crystal; space group; case; method; calculated E_gap [eV]
Np2Te3; Pnma; -; HSE06; 0.6
NbLi2OF5; C2; -; HSE06; 6.6
Au6ZnGa; Cmmm; +0.75% shear strain between [010] and [100]; BLYP; 0.0
Ga2CuPSe2; I-4m2; constrained to the CuGa2AsSe2 lattice; HSE06; 1.1
TiAg3RbSe4; P-43m; -; HSE06; 2.1
Al2NiLa3O9; P321; -; HSE06; 0.0
MgAgRbSe2; Cmme; -; HSE06; 2.8
Zn2Ra2FrF9; R3m; -; r2SCAN; 5.5